Compound & Space group & Theory & Remark & Result \\
\hline
SbB$_3$O$_6$ & C2, No. 5 & r2SCAN & signs depend on the cell's orientation & e$_{14}$ 0.07 C m⁻²; e$_{16}$ -0.65 C m⁻²; e$_{21}$ -0.70 C m⁻²; e$_{22}$ -0.57 C m⁻²; e$_{23}$ -0.35 C m⁻²; e$_{25}$ 0.08 C m⁻² \\
La2AgInS5 & Cmc21 & r2SCAN & signs depend on the cell's orientation & e$_{15}$ 0.20 C m⁻²; e$_{24}$ -0.41 C m⁻²; e$_{31}$ 0.22 C m⁻²; e$_{32}$ 0.21 C m⁻²; e$_{33}$ -0.71 C m⁻² \\
Au3VSe4 & P-43m & r2SCAN+rVV10 and r2SCAN & signs depend on the cell's orientation & e$_{14}$ -0.20 C m⁻² \\
KNdSiS4 & P21 & r2SCAN+rVV10 and r2SCAN & signs depend on the cell's orientation & e$_{14}$ -0.02 C m⁻²; e$_{16}$ -0.05 C m⁻²; e$_{21}$ 0.15 C m⁻²; e$_{22}$ 0.64 C m⁻²; e$_{23}$ -0.06 C m⁻²; e$_{25}$ -0.02 C m⁻² \\